Calculated properties

Crystal	Space group	Case	Theory	Result
Ca2RhAg	P4/mmm	-	r2SCAN	shortest Ca–Rh distance 2.95 Å; shortest Ca–Ag distance 3.19 Å
FeNi4Pt	Cmmm	-	r2SCAN	bare conduction-electron plasma energy Ep 5.98 eV; minimum unscreened plasma energy over polarizations 5.83 eV; localized surface plasmon resonance quality factor −ε1/ε2 at 633 nm 0.39; solar absorptance at zero transmittance 30 %; daylight transmittance of a 10 nm film 16 %; width of the photon-energy range with hyperbolic dispersion 0.00 eV
FeCo5Al6	Cmmm	neutral Fe-on-Co antisite (site 2 of 3), 36-atom cell	LDA	average DOS within approximately ±0.4 eV of the Fermi level 0.578 states/eV per atom
Sr6Ag3Au	P21/m	-	r2SCAN	volume 37 Å^3/atom